crystal  functional  remark  result
VH2(110) (Fm-3m) deposited on Pb2OClF(001) (Cmme)  r2SCAN+rVV10  this method failed a lab check: work of separation  W_sep 1.01 J m-2
SrGeO3(11-1) (C2/c) deposited on ZnV2O6(001) (C2/m)  r2SCAN+rVV10  -  W_sep 0.955 J m-2; shortest distance across the interface 1.87 Å; interfacial dipole -0.811 eV
PbTe(100) (Fm-3m) deposited on Y2SiO5(10-1) (C2/c)  r2SCAN+rVV10  -  W_sep 0.770 J m-2; shortest distance across the interface 2.49 Å; interfacial dipole 0.0398 eV
Sc2S3(001) (Fddd) deposited on CaGeN2(100) (I-42d)  r2SCAN+rVV10  -  W_sep 1.61 J m-2; shortest distance across the interface 2.02 Å; interfacial dipole 0.168 eV